Computed values

Task: estimate the OFR2 result for the (100) surface of SrPdZnGe2 [I-4m2] (8.5 Å film).
Answer: workfunction 3.75 eV